Computed values

Si3C2Ge (Imm2) by MACE-MPA-0 (machine-learned potential) → formation enthalpy 0.1 eV per atom
tetragonal LiSrN (lithium strontium nitride) (P4$_{2}$/mmc) by HSE → calculated lowest direct bandgap 1.74 eV, bandgap calculated with spin–orbit coupling (SOC) 1.14 eV